DFT results

S1 Se1 Zr1 (P2_1/m, #11), -0.75% biaxial strain in the (100) plane by optPBE-vdW => lowest optical-branch frequency at the BZ center (negative for an imaginary mode) 64.39 cm-1
As1 Ba1 Ga1 (P3m1, #156) by LDA => lowest optical-branch frequency at the BZ center (negative for an imaginary mode) 112.6 cm-1
La1 Sc2 Si6 (P6/mmm, #191) by PBEsol => lowest optical-branch frequency at the BZ center (negative for an imaginary mode) 38.17 cm-1
Ga1 I4 Li1 Na2 (I4/mmm, #139) by WC => lowest optical-branch frequency at the BZ center (negative for an imaginary mode) -30.96 cm-1
Au1 Ir4 Ni1 (P4/mmm, #123) by MACE-MPA-0 (machine-learned potential) => lowest optical-branch frequency at the BZ center (negative for an imaginary mode) 50.38 cm-1
Cu2 Ga2 S1 Se3 (C2, #5), at 4 GPa by PBEsol => lowest optical-branch frequency at the BZ center (negative for an imaginary mode) 58.50 cm-1
Pt5 V1 (Cmmm, #65) by PBEsol => lowest optical-branch frequency at the BZ center (negative for an imaginary mode) 97.51 cm-1
Al1 N5 Sc2 Y2 (R-3m, #166) by PET-OMat-S (machine-learned potential) => lowest optical-branch frequency at the BZ center (negative for an imaginary mode) 86.39 cm-1
Cd2 Ga3 Zn3 (R32, #155) by r2SCAN => lowest optical-branch frequency at the BZ center (negative for an imaginary mode) 24.50 cm-1
Nb5 W1 (Cmmm, #65) by r2SCAN => lowest optical-branch frequency at the BZ center (negative for an imaginary mode) 140.3 cm-1
MoSi2-type Cr2Al, +1.6% biaxial strain in the (110) plane by HSE06 => lowest optical-branch frequency at the BZ center (negative for an imaginary mode) 233.9 cm-1
MnRu3Ga4 (P4/mmm) by PBEsol => lowest optical-branch frequency at the BZ center (negative for an imaginary mode) 75.69 cm-1
Co4 Pt1 Sc1 (F-43m, #216) by r2SCAN => lowest optical-branch frequency at the BZ center (negative for an imaginary mode) 113.4 cm-1
RuRhGa2 (P4/mmm) by LDA => lowest optical-branch frequency at the BZ center (negative for an imaginary mode) 89.70 cm-1
Pt4SiGe3 (Pmm2), on the lattice of Sn4SiGe3 by r2SCAN => lowest optical-branch frequency at the BZ center (negative for an imaginary mode) -37.02 cm-1
Ag1 Au6 Li1 (Cmmm, #65), +1.5% uniaxial strain along [010], other dimensions held by r2SCAN => lowest optical-branch frequency at the BZ center (negative for an imaginary mode) 47.71 cm-1
Cs1 La1 S1 Se1 (R3m, #160) by r2SCAN => lowest optical-branch frequency at the BZ center (negative for an imaginary mode) 53.48 cm-1, average lattice thermal conductivity at room temperature 2.142 W m-1 K-1, lattice contribution to the thermal conductivity normal to the c axis at room temperature 2.486 W m-1 K-1, c-axis lattice thermal conductivity at room temperature 1.452 W m-1 K-1, κl,avg (300 K, no isotope scattering) 2.151 W m-1 K-1
InAlTe2 (I4/mcm) by r2SCAN => lowest optical-branch frequency at the BZ center (negative for an imaginary mode) -33.98 cm-1
La1 N2 W1 (P4/mmm, #123) by PET-OMat-S (machine-learned potential) => lowest optical-branch frequency at the BZ center (negative for an imaginary mode) 141.6 cm-1
Ca1 In1 Li1 Sc1 (F-43m, #216) by SOGGA => lowest optical-branch frequency at the BZ center (negative for an imaginary mode) 132.3 cm-1
Hf2PbC MAX phase by r2SCAN => lowest optical-branch frequency at the BZ center (negative for an imaginary mode) 44.73 cm-1
1T-NbSe2 (P-3m1), at 8 GPa by r2SCAN+D3(BJ) => lowest optical-branch frequency at the BZ center (negative for an imaginary mode) 166.1 cm-1
Ir2 Pt1 Ti3 (P4/mmm, #123), +2.4% biaxial strain in the (001) plane, other dimensions held by HSE06 (remark: doubtful: the k-mesh, or the interpolation on it, may be too coarse) => lowest optical-branch frequency at the BZ center (negative for an imaginary mode) -28.07 cm-1
Hf1 N1 Ta1 (P3m1, #156) by PBEsol => lowest optical-branch frequency at the BZ center (negative for an imaginary mode) 108.5 cm-1, phonon resistivity ρph perpendicular to c at room temperature 25.18 μΩ cm, phonon-limited resistivity along the c axis at room temperature 15.69 μΩ cm, dimensionless electron–phonon coupling λel-ph 0.220, mean free path of electrons at room temperature 12.54 nm
Ag1 Cu2 Sn4 (C2/m, #12) by HSE06 => lowest optical-branch frequency at the BZ center (negative for an imaginary mode) 50.73 cm-1
Al3 As4 In1 (P3m1, #156) by PBEsol+SOC => lowest optical-branch frequency at the BZ center (negative for an imaginary mode) 42.06 cm-1
Zn3MoO6 (R3) by PBEsol => lowest optical-branch frequency at the BZ center (negative for an imaginary mode) 64.48 cm-1, direction-averaged optical dielectric constant 6.307, direction-averaged n(0) 2.511, signed birefringence (nε − nω) -0.101
Al1 Ga1 P2 (Pmc2_1, #26) by r2SCAN => lowest optical-branch frequency at the BZ center (negative for an imaginary mode) 81.48 cm-1, average lattice thermal conductivity at room temperature 47.89 W m-1 K-1, κl,avg (300 K, no isotope scattering) 49.06 W m-1 K-1
BeHg3S4 (I-42m), -0.5% biaxial strain in the (001) plane by r2SCAN => lowest optical-branch frequency at the BZ center (negative for an imaginary mode) 26.90 cm-1
CrTiSi3C5 (P3m1), +1% biaxial strain in the (0001) plane, other dimensions held by PBEsol => lowest optical-branch frequency at the BZ center (negative for an imaginary mode) 85.99 cm-1
Co1 Ru3 (C2/m, #12) by r2SCAN => lowest optical-branch frequency at the BZ center (negative for an imaginary mode) 113.3 cm-1
Ca1 O6 Pb1 Sr1 Zr1 (R3, #146), +1.6% uniaxial strain along [1-100] by PBEsol => lowest optical-branch frequency at the BZ center (negative for an imaginary mode) 104.0 cm-1, direction-averaged optical dielectric constant 5.101, direction-averaged n(0) 2.259